Computed values

Calculations on Mn2SnSiO6 in No. 142 with r2SCAN+U+rVV10 (remark: the magnetic order is undecided) yield a magnetization M of 0.00 μB per atom.
Calculations on Bi2O5 in No. 15 with r²SCAN yield a magnetization M of 0.00 μB per atom.
With r2SCAN+U, we obtain for Sr10Cu5W2Mo3O30 in No. 2 a magnetization M of 0.00 μB per atom.
With r²SCAN, we obtain for LaMn12 in No. 139 (remark: doubtful) a magnetization M of 1.22 μB per atom.
With r2SCAN+SOC, we obtain for MgLaMn2Al in No. 22 a magnetization M of 0.77 μB per atom.
With r2SCAN+U, we obtain for MgTi23O40 in No. 8 a magnetization M of 0.00 μB per atom.
With r²SCAN, we obtain for HgMn(SCN)4 in No. 82 a magnetization M of 0.00 μB per atom.
Calculations on GdLuAs2 in No. 166 with r²SCAN yield a magnetization M of 1.75 μB per atom.
Calculations on VS2F5 in No. 1 with r2SCAN+U+rVV10 yield a magnetization M of 0.00 μB per atom.
Calculations on Cs4NaU3O12 in Im-3m with r²SCAN yield a magnetization M of 0.05 μB per atom.
With r²SCAN, we obtain for Cu2RuO5 in No. 74 a magnetization M of 0.00 μB per atom.
Calculations on La2Pd21P6 in Fm-3m with r²SCAN yield a magnetization M of 0.00 μB per atom.